According to r²SCAN, F<sub>6</sub>Fr<sub>2</sub>GdTl in No. 225 has a mean net atomic charge of Fr from Bader analysis of 0.93 e, a mean net atomic charge of Tl from Bader analysis of 0.87 e, a mean net atomic charge of Gd from Bader analysis of 2.29 e and a mean net atomic charge of F from Bader analysis of -0.84 e.
At the r²SCAN level, SnSiO4 in Cmcm shows a net spin moment of 0.00 Bohr magnetons per atom.